| Compound | Symmetry | System | Functional | Lattice thermal conductivity along the a axis within a single 100 nm grain [W/(m·K)] | b-axis lattice thermal conductivity of a single 100 nm grain [W/(m·K)] | c-axis lattice thermal conductivity of a single 100 nm grain [W/(m·K)] |
|---|---|---|---|---|---|---|
| Sr$_2$FeTaO$_6$ | P2$_1$/c | for T = 300 K | r²SCAN+U | 3.1 | 3.1 | 2.8 |